Calculated properties

Compound, Symmetry, Functional, Result
tetragonal MgGaAlS4, I-4, r2SCAN meta-GGA, unit cell volume (14 atoms) 310.1 Å³
hexagonal Ga2O3, P6_3/mmc, SCAN+rVV10, unit cell volume (Z = 2) 101.5 Å³
Ag2MoO4, Fd-3m, r2SCAN meta-GGA, unit cell volume 803.9 Å³; number of formula units Z 8
CdCuAs, I41md, r2SCAN meta-GGA, unit cell volume (12 atoms) 229.1 Å³
monoclinic CdAl4As4S, Cm, r2SCAN meta-GGA, unit cell volume 463.4 Å³; number of formula units Z 2
monoclinic Mg2ZrAu2Ga2, C2/m, DFT (PBEsol), unit cell volume 259.4 Å³; number of formula units Z 2
trigonal Mn2FeNi9, P-3m1, PET-OMat-S (machine-learned potential), unit cell volume (Z = 1) 134.3 Å³
orthorhombic MoAg, Cmmm, DFT (PBEsol), unit cell volume 63.08 Å³; number of formula units Z 2
AlB2-type NbB2, P6/mmm, r2SCAN meta-GGA, unit cell volume (Z = 1) 27.68 Å³
InAl2P3, Cc, r2SCAN meta-GGA, unit cell volume (Z = 4) 530.4 Å³
orthorhombic PbS, Pnma, r²SCAN+rVV10, unit cell volume (Z = 4) 209.5 Å³; volume per atom 26.19 Å³
Pt3TeS3Se2, Cm, rVV10, unit cell volume (18 atoms) 377.9 Å³